Computed values

At the LDA level, Na2Rh [Fm-3m] shows a magnetic moment of 0.27 μB per formula unit.